Fe2Rh (space group P-3m1) / r2SCAN / absorption cross section per unit volume of a small sphere in water from 400 to 700 nm 12 μm²/μm³ / absorption cross section per unit volume of a small sphere in water from 700 to 1350 nm 4.3 μm²/μm³
Cu₆Zn₅Si (copper zinc silicide) (space group Cmmm, orthorhombic) / r2SCAN / absorption cross section per unit volume of a small sphere in water from 400 to 700 nm 17 μm²/μm³ / absorption cross section per unit volume of a small sphere in water from 700 to 1350 nm 3.4 μm²/μm³
Mg-Ir-Cu compound Mg₈Ir₂Cu (space group C2/m, monoclinic) / r2SCAN / absorption cross section per unit volume of a small sphere in water from 400 to 700 nm 17 μm²/μm³ / absorption cross section per unit volume of a small sphere in water from 700 to 1350 nm 4.6 μm²/μm³
UIrGa5 (space group P4/mmm) / r2SCAN / absorption cross section per unit volume of a small sphere in water from 400 to 700 nm 13 μm²/μm³ / absorption cross section per unit volume of a small sphere in water from 700 to 1350 nm 4.1 μm²/μm³
Ta-V-Sn compound TaVSn (space group I4mm, tetragonal) / r2SCAN / absorption cross section per unit volume of a small sphere in water from 400 to 700 nm 11 μm²/μm³ / absorption cross section per unit volume of a small sphere in water from 700 to 1350 nm 3.9 μm²/μm³
La-Pd-Cu compound La₄Pd₃Cu (space group Pmm2, orthorhombic) / r2SCAN / absorption cross section per unit volume of a small sphere in water from 400 to 700 nm 20 μm²/μm³ / absorption cross section per unit volume of a small sphere in water from 700 to 1350 nm 7.6 μm²/μm³
Ca3Rh2Si4 (space group C2/m) / r2SCAN / absorption cross section per unit volume of a small sphere in water from 400 to 700 nm 17 μm²/μm³ / absorption cross section per unit volume of a small sphere in water from 700 to 1350 nm 7.4 μm²/μm³
Sr-Ca-Sn compound Sr₂CaSn₈ (space group C2/m, monoclinic) / r2SCAN / absorption cross section per unit volume of a small sphere in water from 400 to 700 nm 12 μm²/μm³ / absorption cross section per unit volume of a small sphere in water from 700 to 1350 nm 4.8 μm²/μm³
wurtzite mercuric sulfide (space group P6₃mc, hexagonal) / r2SCAN+rVV10 / absorption cross section per unit volume of a small sphere in water from 400 to 700 nm 6.7 μm²/μm³ / absorption cross section per unit volume of a small sphere in water from 700 to 1350 nm 2.9 μm²/μm³
cubic Laves phase YbFe₂ (space group Fd3̄m, cubic) / r2SCAN / absorption cross section per unit volume of a small sphere in water from 400 to 700 nm 17 μm²/μm³ / absorption cross section per unit volume of a small sphere in water from 700 to 1350 nm 4.8 μm²/μm³
Sr₂Ag₃In₄Ge (strontium silver indium germanide) (space group P4̄m2, tetragonal) / r2SCAN / absorption cross section per unit volume of a small sphere in water from 400 to 700 nm 21 μm²/μm³ / absorption cross section per unit volume of a small sphere in water from 700 to 1350 nm 5.7 μm²/μm³
Nb-Pd-Pt compound NbPd₂Pt (space group I4/mmm, tetragonal) / r2SCAN / absorption cross section per unit volume of a small sphere in water from 400 to 700 nm 5.9 μm²/μm³ / absorption cross section per unit volume of a small sphere in water from 700 to 1350 nm 3.4 μm²/μm³
Y-Au compound YAu₂ (space group Cmcm, orthorhombic) / r2SCAN / absorption cross section per unit volume of a small sphere in water from 400 to 700 nm 31 μm²/μm³ / absorption cross section per unit volume of a small sphere in water from 700 to 1350 nm 3.9 μm²/μm³
Fe-Rh compound FeRh₈ (space group I4/mmm, tetragonal) / r2SCAN / absorption cross section per unit volume of a small sphere in water from 400 to 700 nm 6.5 μm²/μm³ / absorption cross section per unit volume of a small sphere in water from 700 to 1350 nm 1.5 μm²/μm³
Nb5Rh6Ga (space group Immm) / r2SCAN / absorption cross section per unit volume of a small sphere in water from 400 to 700 nm 9.1 μm²/μm³ / absorption cross section per unit volume of a small sphere in water from 700 to 1350 nm 3.1 μm²/μm³
Sr-Pt-Al compound SrPt₂Al₃ (space group C2/m, monoclinic) / r2SCAN / absorption cross section per unit volume of a small sphere in water from 400 to 700 nm 30 μm²/μm³ / absorption cross section per unit volume of a small sphere in water from 700 to 1350 nm 4.2 μm²/μm³
Mg-Ir-Pt-In compound Mg₃IrPt₂In₃ (space group P6̄2m, hexagonal) / r2SCAN / absorption cross section per unit volume of a small sphere in water from 400 to 700 nm 23 μm²/μm³ / absorption cross section per unit volume of a small sphere in water from 700 to 1350 nm 4.4 μm²/μm³
Mg-Zn compound Mg₂Zn₃ (space group Cmce, orthorhombic) / r2SCAN / absorption cross section per unit volume of a small sphere in water from 400 to 700 nm 8.1 μm²/μm³ / absorption cross section per unit volume of a small sphere in water from 700 to 1350 nm 2.5 μm²/μm³
Ta6Mo5Sb (space group Immm) / r2SCAN / absorption cross section per unit volume of a small sphere in water from 400 to 700 nm 9.2 μm²/μm³ / absorption cross section per unit volume of a small sphere in water from 700 to 1350 nm 3.2 μm²/μm³
Y-In compound YIn (space group Pnma, orthorhombic) / r2SCAN / absorption cross section per unit volume of a small sphere in water from 400 to 700 nm 17 μm²/μm³ / absorption cross section per unit volume of a small sphere in water from 700 to 1350 nm 4.8 μm²/μm³
Y₂RhAgC (yttrium rhodium silver carbide) (space group P4/mmm, tetragonal) / r2SCAN / absorption cross section per unit volume of a small sphere in water from 400 to 700 nm 18 μm²/μm³ / absorption cross section per unit volume of a small sphere in water from 700 to 1350 nm 8.1 μm²/μm³
La-Ni-Zn compound LaNiZn (space group C2/m, monoclinic) / r2SCAN / absorption cross section per unit volume of a small sphere in water from 400 to 700 nm 16 μm²/μm³ / absorption cross section per unit volume of a small sphere in water from 700 to 1350 nm 5.5 μm²/μm³
Zn-Ga-Al compound ZnGa₁₂Al₇ (space group R3̄, rhombohedral) / r2SCAN / absorption cross section per unit volume of a small sphere in water from 400 to 700 nm 2.9 μm²/μm³ / absorption cross section per unit volume of a small sphere in water from 700 to 1350 nm 0.77 μm²/μm³
WRh₆Sb (tungsten rhodium antimonide) (space group P4/mmm, tetragonal) / r2SCAN / absorption cross section per unit volume of a small sphere in water from 400 to 700 nm 7.1 μm²/μm³ / absorption cross section per unit volume of a small sphere in water from 700 to 1350 nm 1.8 μm²/μm³